When Sr3Ir2In3 (Cmcm) is calculated with DFT (r2SCAN), the reflectance at 450 nm is 50 %, the reflectance at 550 nm is 53 %, the reflectance at 633 nm is 49 % and the reflectance at 650 nm is 49 %.
We ran HSE06+SOC on electrons in the conduction band of CuBSeS (I212121) and found that its maximum PF/τ at 300 K is 7.5 ×10¹⁰ W/(m K² s), its maximum PF/τ at 600 K is 22 ×10¹⁰ W/(m K² s) and its maximum PF/τ at 900 K is 39 ×10¹⁰ W/(m K² s).
When VRh3Zn2 (P4/mmm) is calculated with DFT (r2SCAN), the intraband plasma frequency is 3.57 eV, the RMS Fermi velocity is 4.01 ×10⁵ m/s, the resistivity–mean free path product (ρλ) is 16.7 ×10⁻¹⁶ Ω m², the ħω_p,min is 3.38 eV, the largest principal plasma frequency is 3.66 eV and the figure of merit ρλ along the optimal transport axis is 14.8 ×10⁻¹⁶ Ω m².
We ran HSE06+D3(BJ) on C10H4Sb2S2 (P21/c) and found that its density of electronic states g(E) within roughly 0.4 eV on either side of the Fermi level is 0.060 states/eV per atom.
We ran DFT (r2SCAN) on Ru4Al3Si (R-3m) and found that its density of electronic states at ε_F is 0.64 per eV per atom.
We ran DFT (r2SCAN) on the (01-15) face of Li2SrZn2Si2 (R-3m) and found that its WF is 2.95 eV.
When NbW2AlN4 (P3m1) is calculated with DFT (r2SCAN), the cell parameter a is 3.017 Å, the c-axis lattice parameter is 11.90 Å, the crystal density is 9.618 g/cm^3 and the avg. NN distance r_NN is 1.926 Å.
When P_Si in Ag2SiSe3 (P21/c) (in the growth environment that most promotes this defect) is calculated with r2SCAN with HSE06 band edges (remark: further charges may be stable), the defect formation enthalpy with the Fermi energy at midgap is 0.75 eV.